compound	symmetry	functional	spin polarisation at Fermi level [%]
orthorhombic CuNiCoO4	Imma	r2SCAN+U	-100